{"compound": "c-BAs", "system": "+1.5% biaxial strain parallel to (001)", "method": "PET-OMAD-S (machine-learned potential)", "E_strain [meV atom⁻¹]": 4.895, "mean in-plane stress (negative in compression) [GPa]": 3.780}
{"compound": "InPdAu", "space_group": "F4̄3m", "method": "PET-MAD-S 1.6 (machine-learned potential)", "softest optical mode frequency at q = 0 (negative if unstable) [cm⁻¹]": 110.2}